First-principles data

rock-salt silver(I) bromide [Fm-3m]
functional: rev-vdW-DF2
unit-cell volume: 191.4 Å³
number of atoms in the cell: 8

ErInTe2 [R-3m]
functional: r²SCAN
unit-cell volume (hexagonal axes, 12 atoms): 401.9 Å³
volume per atom: 33.49 Å³

Cd3ZnSe4 [Pm]
functional: Stillinger-Weber (force field)
unit-cell volume: 211.0 Å³
number of formula units Z: 1

Be2GaPTe2 [P3m1]
functional: r²SCAN
unit-cell volume (12 atoms): 261.2 Å³

ScN [P63/mmc]
functional: r²SCAN
unit-cell volume: 91.20 Å³
number of formula units Z: 4

MgZnSi2N4 [Pc]
functional: GGA-PBEsol
unit-cell volume (16 atoms): 168.0 Å³

AlTeSe [P1]
functional: GGA-PBEsol
unit-cell volume: 144.9 Å³
number of atoms in the cell: 6

DyNiOsSi2 [I-4m2]
functional: r²SCAN
unit-cell volume (10 atoms): 156.2 Å³